PET-MAD corrected by r2SCAN, by thermodynamic integration predicts that Y2Te3 (Fddd) has a T_melt (ML potential + DFT correction) of 1785 K, a ΔH_fus (DFT-corrected potential) of 109.5 kJ/mol and a solid-to-liquid volume change predicted by a DFT-corrected ML potential of 2.6 %. Experimentally, it has a melting point of 1525 °C.